First-principles data

Within DFT (r2SCAN), InRh3O6 (Cmmm) is found to have an oxygen 2p occupation number per atom of 4.8 and a DOS-weighted average of E − E_F over occupied O 2p states of -4.35 eV. TiTaMnRu (F4̄3m) was studied in DFT (r2SCAN), where its bulk modulus K equals 241 GPa. Within DFT (r2SCAN), a dilute solid solution of platinum in FeCo₇ (Fm3̄m) is found to have a solution energy of Pt of -0.29 eV, an enthalpy of solution of Pt at saturation of 0.18 eV and a ΔV per Pt atom of 5.2 Å³. Within hybrid DFT (HSE06), the point defect F_O in ZnZrNb₂O₈ (P2) (crystallographic site 2e, x/a = 0.28, y/b = 0.8, z/c = 0.81) is found to have a (+1/-1) defect level above the top of the valence band of 4.13 eV and a (+1/-1) defect level below the bottom of the conduction band of 0.73 eV. In2GeSiSe6 (P31m) was studied in r2SCAN+rVV10, where its bulk modulus K equals 32 GPa. Within DFT (r2SCAN), ordered GeSe₀.₇₅S₀.₂₅ (Pmn2₁) is found to have an average QTAIM charge of Ge of 0.74 e, an average QTAIM charge of Se of -0.70 e and an average QTAIM charge of S of -0.87 e. The Ge_Al-Y_Al associate in aluminium nitride was studied in DFT (r2SCAN), where its lowest energy found at a separation of 4.37 Å relative to the nearest-neighbor pair (charge state +1) equals 0.02 eV. Sn₃S₅ (P2₁/m) was studied in r2SCAN+rVV10, where its density equals 4.39 g/cc, its energy relative to competing phases equals 31 meV/atom and its cohesive energy per atom equals 3.71 eV per atom. Within r2SCAN+U, Cu₂NiO₃ (Pmmn) is found to have an elastic shear modulus of 65 GPa and a modulus of elasticity in tension of 166 GPa. Within r2SCAN with spin–orbit coupling, positive charge carriers (holes) in zinkosite (zinc(II) sulfate) is found to have a Seebeck coefficient at 300 K and a carrier concentration of 1e+18 cm⁻³ of 706 uV/K, a Seebeck coefficient at 300 K and a carrier concentration of 1e+19 cm⁻³ of 507 uV/K, a Seebeck coefficient at 300 K and a carrier concentration of 1e+20 cm⁻³ of 310 uV/K and a Seebeck coefficient at 300 K and a carrier concentration of 1e+21 cm⁻³ of 126 uV/K. Mo2Cr3C2 (C2/m) was studied in DFT (r2SCAN), where its T_Curie equals 68 K, its magnetic ordering temperature in the mean-field approximation equals 85 K, its Curie–Weiss temperature equals 85 K and its magnon bandwidth W equals 112 meV. LB4 (I4₁cd) was studied in r2SCANh, where its calculated energy band gap equals 7.51 eV. Experimentally, it has an optical gap of 7.3 eV (absorption edge). Within DFT (r2SCAN), Ba₅RhAu₂ (C2/c) is found to have an average QTAIM charge of Ba of 0.99 e, an average QTAIM charge of Rh of -1.73 e and an average QTAIM charge of Au of -1.60 e. amorphous Ga25Ge14Se61 was studied in r2SCAN+rVV10 (remark: a learned potential made the glass), where its vibrational specific heat (harmonic, T = 100 K) equals 0.221 kJ/(kg K), its vibrational specific heat (harmonic, T = 150 K) equals 0.268 kJ/(kg K), its vibrational specific heat (harmonic, T = 200 K) equals 0.291 kJ/(kg K), its vibrational specific heat (harmonic, T = 250 K) equals 0.304 kJ/(kg K), its vibrational specific heat (harmonic, T = 300 K) equals 0.311 kJ/(kg K) and its vibrational specific heat (harmonic, T = 400 K) equals 0.319 kJ/(kg K). Within DFT (PBEsol), WV₃O₈ (Immm) is found to have a mean atomic volume of 10.1 Å³ per atom. Within r2SCAN with spin–orbit coupling, Ti2Co (Cmcm) is found to have an orbital moment per Co atom (M ∥ a) of 0.040 μB and a Co orbital moment for magnetization along the c axis of 0.040 μB. The point defect La_Ca in BaCaMgSbP (Cmc2₁) (under the most favorable growth conditions for the defect) was studied in r2SCAN+rVV10 with HSE06 band edges, where its formation energy at the VBM for charge state +1 equals -0.60 eV and its formation energy at the VBM for charge state 0 equals 0.68 eV. CdIr₂Te₄ (Fd3̄m) was studied in HSE06 with spin-orbit coupling, where its E_g (HSE06+SOC) equals 0.74 eV and its signed inversion gap at the HSE06 level (positive if normal, negative if inverted) equals 1.37 eV. AuGaS₂ (Fdd2) was studied in r2SCAN shifted to the HSE06 gap, where its long-wavelength refractive index equals 2.58, its ε_inf equals 6.66, its RI at 589 nm equals 2.76, its double refraction at long wavelengths equals 0.327, its birefringence Δn at 589 nm equals 0.396 and its Abbe number (ν_d) equals 11. The point defect N_P in langasite-type Pb₃Mn₃P₂TeO₁₄ (on 1 of 4 sublattice sites) was studied in DFT (r2SCAN) (remark: not the ground state), where its net μ_spin per cell equals 30 μB and its largest atomic spin magnetic moment equals 4.206 μB. HgGaAlTe₃Se (P1) was studied in TASK, where its hole conductivity effective mass (directional harmonic mean) equals 0.331 m₀. Within DFT (r2SCAN), Ruddlesden-Popper Sr₃Mo₂O₇ is found to have a total magnetic moment per atom of 0.00 μB/atom. Within RPA@r2SCAN, HfSiC₂ (Pmc2₁) is found to have a formation energy from the elements of -0.21 eV per atom. Within r2SCAN shifted to the HSE06 gap, La₂Ti₂SiO₉ (C2/m) is found to have a photon energy hν at the 1 per micron onset of direct absorption of 4.50 eV, a calculated onset energy in excess of the band gap E_g of 0.24 eV, a photon energy hν at the 10 per micron onset of direct absorption of 4.86 eV, a direct optical absorption coefficient α at λ = 589 nm of 0.00 per μm and a theoretical maximum power conversion efficiency of a 0.5 μm thick solar cell from direct absorption of 0.0 %.